{"compound": "diamond cubic Si", "system": "F_i center", "method": "HSE06", "total spin moment for q = +1 [Bohr magnetons]": 0, "total spin moment for q = -1 [Bohr magnetons]": 0}
{"compound": "zinc-blende GaAs", "space_group": "F-43m", "system": "(As_Ga–As_Ga) defect complex", "method": "HSE06", "remark": "the host may rearrange around As_Ga–As_Ga(0)", "total spin moment for q = 0 [Bohr magnetons]": 0}
{"compound": "hexagonal La2O3", "system": "(F_O–O_i) defect complex", "method": "HSE06", "remark": "the host may rearrange around F_O–O_i(+1)", "total spin moment for q = +1 [Bohr magnetons]": 0}
{"compound": "monoclinic HfO2", "space_group": "P2_1/c", "system": "(C_O–La_Hf) defect complex", "method": "HSE06", "total spin moment for q = +3 [Bohr magnetons]": 0, "total spin moment for q = +2 [Bohr magnetons]": 1, "total spin moment for q = 0 [Bohr magnetons]": 1, "total spin moment for q = -1 [Bohr magnetons]": 0, "total spin moment for q = -2 [Bohr magnetons]": 1, "total spin moment for q = -3 [Bohr magnetons]": 0}